## LuTaO₄ (lutetium tantalum oxide) (Cmcm)
SevenNet-0 (machine-learned potential) results
lowest zone-center optical phonon frequency (negative if imaginary): 82.93 cm-1

## TiCoPtCu (Pmmm)
r2SCAN meta-GGA results
mean Bader atomic volume of titanium: 9.0 Å^3
mean Bader atomic volume of cobalt: 12.5 Å^3
mean Bader atomic volume of platinum: 19.1 Å^3
mean Bader atomic volume of copper: 11.5 Å^3

## amorphous Zr₁₇.₉Bi₁₀.₅Ti₆.₇O₆₄.₉
r²SCAN+rVV10 results
remark: a learned potential made the glass
mean Z*_Bi: 4.26 e
mean Z*_O: -2.65 e
mean Z*_Ti: 4.89 e
mean Z*_Zr: 5.31 e

## intermetallic Nb₃AuGa (P2₁3)
r2SCAN meta-GGA results
magnitude of the Ga quadrupole coupling constant: 15.7 MHz
Ga NQR frequency ν_NQR (highest line): 7.85 MHz

## Mo on Ga₂AsP (001)
r²SCAN with HSE06 band edges results
remark: this method failed a lab check: a barrier's change between two contacts on one III–V crystal; this method failed a lab check: a barrier's change between two nitrides or other such compounds on Si or Ge
n-type barrier height: 0.979 eV
p-type barrier height: 0.829 eV

## Ni₃(PO₄)₂ (P2₁/c)
r²SCAN+U results
energy offset ΔE to the next same-spin valence band: 0.01 eV

## amorphous Zn₃₆.₄Sn₉.₁O₅₄.₅
r²SCAN+rVV10 results
remark: a learned potential made the glass
mass density: 5.867 g/cm^3
Young's modulus: 99.048 GPa
average cation CN: 4.515
average bond distance: 2.004 Å
energy of formation: -1.606 eV/atom

## Ni8GaGe2 (Immm)
r2SCAN meta-GGA results
first-neighbor distance r(Ni–Ge): 2.37 Å
first-neighbor distance r(Ni–Ga): 2.46 Å
shortest Ni–Ni distance: 2.48 Å

## defect chalcopyrite CdIn2Te4 (I-4), (110) surface
r²SCAN+rVV10 results
surface energy σ: 0.5 J m⁻²

## FeCo3Ge (R-3m)
r2SCAN meta-GGA results
site magnetic moment (max.): 3.06 μB
magnetic polarization J: 1.49 T
modulus of the electron spin polarization P(EF): 4 %
energy of the lowest non-ferromagnetic order relative to the ferromagnetic state: 92 meV per magnetic atom

## orthorhombic NaMnO₂
r²SCAN+U results
phonon mean free path at 50% cumulative lattice thermal conductivity at 300 K (BTE, r2SCAN+U): 14.8 nm
r2SCAN+U BTE 4ph share of heat-carrying phonon scattering at T = 300 K: 18.0 %

## C₁₀H₈ClN₃O₄ (P2₁)
r²SCAN+rVV10 results
calculated minimum direct band gap: 2.64 eV

## TaSnSe₂ (tantalum tin selenide) (P6₃/mmc)
HSE06 hybrid DFT results
incompressibility: 68 GPa

## intermetallic VPd₂Ni (P4/mmm), constrained to the VPd₂Au lattice
HSE06 hybrid DFT results
magnetic moment: 0.9 μ_B/atom

## CsHgInF6 (P312)
DFT-LDA results
remark: doubtful
hole conductivity effective mass (directional harmonic mean): 7.484 m_e

## BaBeSbH (P3m1)
AM05 results
lowest zone-center optical phonon frequency (negative if imaginary): 109.5 cm-1
average ε∞: 10.46
long-wavelength refractive index n∞ averaged over polarisation directions: 3.234
ne − no: -0.299

## 2H-SnS2 (P-3m1), S on Sn's site
r²SCAN+rVV10 with HSE06 band edges results
remark: further charges may be stable
emission FWHM at 300 K for electron capture in charge state +1: 0.30 eV

## ordered Sn₀.₅Si₂.₅N₄ (F4̄3m)
HSE06 hybrid DFT results
conduction-band effective mass: 0.44 m_e

## intermetallic VCuZn (Cmme)
r2SCAN meta-GGA results
electric field gradient Vzz at V: 1.62 ×10²¹ V/m²
electric field gradient asymmetry η at the vanadium nucleus: 0.65
magnitude of the V quadrupole coupling constant: 2.03 MHz
V NQR frequency ν_NQR (highest line): 0.417 MHz
electric field gradient Vzz at Cu: 1.08 ×10²¹ V/m²
electric field gradient asymmetry η at the copper nucleus: 0.16

## TbCl₂F (C2/c)
r2SCAN meta-GGA results
Pugh's ratio B/G: 2.48
compressional wave velocity: 4.43 km/s
transverse elastic wave velocity vt: 2.27 km/s
Debye-averaged speed of sound: 2.54 km/s
Debye temperature TD: 275 K
minimum phonon thermal conductivity: 0.66 W/m-K

## rhombohedral Al₄C₃ (R3̄m)
r2SCAN meta-GGA results
incompressibility: 171 GPa
lab value: bulk modulus 233 GPa

## monoclinic MoTe₂ (001)/cubic Ni₃Si (110)
r²SCAN+rVV10 results
interfacial work of separation: 1.95 J m⁻²
minimum atom–atom distance between film and substrate: 2.45 Å
contact potential difference Φ(MoTe₂) − Φ(Ni₃Si): 0.237 eV

## intermetallic Ca₂PdCu₃Sn₄ (P4̄m2)
r2SCAN meta-GGA results
ρ: 6.61 g/cm^3

## Pb2MgReO6 (Fm-3m)
r2SCAN meta-GGA results
magnetic polarization J: 0.093 T
spin polarization P at the Fermi energy: 96 %

## Ti12NiZn3 (P4/mmm)
r2SCAN meta-GGA results
hydrostatic bulk modulus: 111 GPa

## Ga3AsSe3 (Cm), holes
HSE06 + SOC results
Seebeck coefficient at 900 K and a carrier concentration of 1e+18 cm⁻³: 678 μV/K
Seebeck coefficient at 900 K and a carrier concentration of 1e+19 cm⁻³: 481 μV/K
Seebeck coefficient at 900 K and a carrier concentration of 1e+20 cm⁻³: 283 μV/K
Seebeck coefficient at 900 K and a carrier concentration of 1e+21 cm⁻³: 86 μV/K

## intermetallic Pt₇In₃ (C2/m)
r2SCAN meta-GGA results
shear modulus: 53.4 GPa
Young's modulus: 147 GPa
Poisson's ratio (μ): 0.38
ρ: 17.2 g/cm^3
hydrostatic bulk modulus: 203 GPa
A^U: 0.43

## intermetallic Cs₄Zn₂PbSn (Amm2)
r²SCAN + SOC results
valence-band spin splitting: 12 meV
spin-splitting coefficient αVB: 0.27 eV Å
conduction-band spin splitting: 13 meV
conduction-band spin-splitting coefficient α: 0.14 eV Å

## Au3PSe4 (Pmn21)
r2SCAN meta-GGA results
conduction-band effective mass: 0.44 m_e

## Ba₂GeS₄ (P2₁/m), CB electrons
r²SCAN + SOC results
Seebeck coefficient at 900 K and a carrier concentration of 1e+18 cm⁻³: -683 μV/K
Seebeck coefficient at 900 K and a carrier concentration of 1e+19 cm⁻³: -485 μV/K
Seebeck coefficient at 900 K and a carrier concentration of 1e+20 cm⁻³: -289 μV/K
Seebeck coefficient at 900 K and a carrier concentration of 1e+21 cm⁻³: -116 μV/K

## intermetallic Au₆LiAg (Cmmm)
r²SCAN+SOC results
volume: 17 Å^3/atom

## Ca₂SiO₄ (C2)
r2SCAN meta-GGA results
calculated energy band gap: 4.9 eV